At the r2SCAN+rVV10, against HSE06's band edges level, Zn on Sn's site in MgCdSn2As4 (I-4) shows an acceptor level above the VBM of 0.14 eV and a trap depth of the deepest defect level, relative to the nearest band edge of 0.30 eV.